First-principles data

Task: estimate the r2SCAN+rVV10 result for CdBr (I4/mmm).
Answer: unit cell volume 222.9 Å³ and number of atoms in the cell 8

Task: estimate the revPBE result for Nb3W3PtAl (R3, #146).
Answer: cell volume V (hexagonal axes) 401.3 Å³ and number of formula units Z 3

Q: What does PET-OMat-S (machine-learned potential) give for BaWN3 (C2/m, #12)?
A: The cell volume V is 346.2 Å³, the number of atoms in the cell is 20 and the volume per atom is 17.31 Å³.

Q: What does PBEsol give for HfWCN (P3m1, #156)?
A: The unit-cell volume is 89.43 Å³, the number of atoms in the cell is 8 and the volume per atom is 11.18 Å³.

Q: What does r2SCAN+D3(BJ) give for VGe3S8 (Immm) (remark: not the ground state; doubtful)?
A: The volume of the conventional unit cell is 454.6 Å³ and the number of formula units Z is 2.

Task: estimate the SevenNet-l3i5 (machine-learned potential) result for AuAsO2 (C2/m, #12).
Answer: volume of the unit cell 246.5 Å³, number of atoms in the cell 16 and volume per atom 15.41 Å³

Q: What does PBEsol give for Mg5Fe3H20 (I-4)?
A: The volume of the unit cell is 387.0 Å³ and the number of atoms in the cell is 56.

Q: What does r2SCAN+rVV10 give for BaAu2GeSe4 (P-421c)?
A: The conventional cell volume is 433.1 Å³ and the number of formula units Z is 2.

Task: estimate the r2SCAN result for Ta4MoC4 (I4/m).
Answer: unit cell volume (18 atoms) 214.2 Å³

Q: What does r2SCAN give for Fe3CoBe2 (Fmm2, #42)?
A: The cell volume V (24 atoms) is 240.5 Å³ and the volume per atom is 10.02 Å³.

Task: estimate the r2SCAN+rVV10 result for Co3Sn3As4 (P21/c).
Answer: unit cell volume 707.6 Å³, number of atoms in the cell 40 and volume per atom 17.69 Å³

Q: What does r2SCAN give for CaCu2Sn2 (P4/nmm, #129)?
A: The unit cell volume is 209.8 Å³ and the number of formula units Z is 2.